Calculated properties

With PBE, we obtain for Fe2CoPd (space group P4/mmm, No. 123) an elastic constant C12 of 89.05 GPa, an elastic constant C13 of 150.9 GPa, an elastic constant C33 of 240.6 GPa, an elastic constant C44 of 94.43 GPa and a highest spin magnetic moment among all atomic sites of 2.874 Bohr magnetons.